Simulation summary

| compound | space group | theory | remark | result |
|---|---|---|---|---|
| SrCuP | P63/mmc | HSE06+SOC | - | undoped Seebeck coefficient (a, 300 K) 236 μV/K; undoped Seebeck coefficient (a, 600 K) 144 μV/K; undoped Seebeck coefficient (a, 900 K) 112 μV/K; undoped Seebeck coefficient (c, 300 K) 161 μV/K; undoped Seebeck coefficient (c, 600 K) 42 μV/K; undoped Seebeck coefficient (c, 900 K) -16 μV/K |
| AgGa5Te8 | C2, monoclinic | r2SCAN+SOC | The undoped crystal's own electrons and holes change the coefficient by 10 μV/K or more up to 10¹⁸ per cm³ at 300 K, up to 10¹⁹ at 600 K and up to 10²⁰ at 900 K, and the second set's often at heavier doping and lower temperature too. Those values, of which some even have their sign reversed, hang on the gap, and on giving electrons and holes the same relaxation time. r2SCAN usually makes a gap too narrow. HSE06 gives these bands a gap of 0.56 eV | undoped Seebeck coefficient (300 K) -195 μV/K; undoped Seebeck coefficient (600 K) -139 μV/K; undoped Seebeck coefficient (900 K) -119 μV/K |
| Ba2ZnAs2 | Ibam, orthorhombic | HSE06+SOC | - | undoped Seebeck coefficient (600 K) -4 μV/K; undoped Seebeck coefficient (900 K) 11 μV/K |
| MoO3 | P4/nmm, tetragonal | r2SCAN+SOC | The undoped crystal's own electrons and holes change the coefficient by 10 μV/K or more up to 10²⁰ per cm³ at 300 K, up to 10²⁰ at 600 K and up to 10²¹ at 900 K, and the second set's often at heavier doping and lower temperature too. Those values, of which some even have their sign reversed, hang on the gap, and on giving electrons and holes the same relaxation time. r2SCAN usually makes a gap too narrow. HSE06 gives these bands a gap of 0.82 eV | undoped Seebeck coefficient (300 K) -190 μV/K; undoped Seebeck coefficient (600 K) -123 μV/K; undoped Seebeck coefficient (900 K) -100 μV/K |
| BaSr5Te6 | C2/m, monoclinic | r2SCAN+SOC | - | undoped Seebeck coefficient (best conducting, 900 K) -319 μV/K; undoped Seebeck coefficient (second, 900 K) -312 μV/K; undoped Seebeck coefficient (third, 900 K) -290 μV/K |
| BiTeCl | P63mc, hexagonal | HSE06+SOC | - | undoped Seebeck coefficient (600 K) -314 μV/K; undoped Seebeck coefficient (900 K) -254 μV/K |
| Sr2Ca2As2O | I4/mmm, tetragonal | HSE06+SOC | - | undoped Seebeck coefficient (a, 900 K) -375 μV/K; undoped Seebeck coefficient (c, 900 K) -532 μV/K |
| AgHgVO4 | C2, monoclinic | r2SCAN+SOC | - | undoped Seebeck coefficient (900 K) -116 μV/K |
| Cs2TeI6 | Fm-3m, cubic | HSE06+SOC | - | undoped Seebeck coefficient (900 K) -688 μV/K |
| CaYBiSe4 | P2/m | HSE06+SOC | - | undoped Seebeck coefficient (best conducting, 900 K) -480 μV/K; undoped Seebeck coefficient (second, 900 K) -370 μV/K; undoped Seebeck coefficient (third, 900 K) 950 μV/K |
| Ag2GaBSe4 | I-4, tetragonal | r2SCAN+SOC | - | undoped Seebeck coefficient (900 K) -540 μV/K |
| K2NaInP2 | Ibam | r2SCAN+SOC | - | undoped Seebeck coefficient (900 K) -780 μV/K |